First-principles data

Compound, Theory, Separation work [J m-2], Shortest interfacial contact distance [Å], Interface dipole [eV]
monoclinic Zn2V2O7(110) deposited on hexagonal BN(0001), r²SCAN+rVV10, 0.268, 2.66, 0.189
R-3m LiCoO2(10-14) on Amm2 BaTiO3(100), r²SCAN+rVV10, 2.59, 1.94, -0.244